Computed values

CePt2Zn3 (P6/mmm) by MACE-MPA-0 (machine-learned potential) => cell volume V 107.0 Å³, number of atoms in the cell 6
Ir4In4AlB (C2/m) by MACE-MPA-0 (machine-learned potential) => unit cell volume 343.1 Å³, number of formula units Z 2
Mo₂Ti₃Nb₄ (P3̄m1) by GGA-PBEsol => unit cell volume 148.6 Å³, number of atoms in the cell 9
BaB₂SiO₆ (R3̄) by GGA-PBEsol => cell volume V (hexagonal axes, Z = 3) 328.8 Å³, volume per atom 10.96 Å³
ZnGaAlO₄ (R3m) by DFT-LDA => conventional cell volume (hexagonal axes) 212.7 Å³, number of atoms in the cell 21
mullite-type Mn₂PrO₅ by r²SCAN+U => cell volume V (Z = 4) 378.2 Å³
Bi₂Ge₃O₉ (P6₃/m) by rVV10 => cell volume (28 atoms) 432.0 Å³
CuBaSF (P4/nmm) by BEEF-vdW => unit cell volume 158.7 Å³, number of formula units Z 2
GaZn₂CuPo₄ (Pmn2₁) by r2SCAN meta-GGA => unit-cell volume (Z = 2) 497.6 Å³
spinel Co₃O₄ by vdW-DF-cx => conventional cell volume 514.6 Å³, number of formula units Z 8
hexagonal-diamond Ge by SCAN => unit-cell volume 91.70 Å³, number of atoms in the cell 4
Cu₂LaP₂ (Fmmm) by r2SCAN meta-GGA => unit cell volume (Z = 4) 341.1 Å³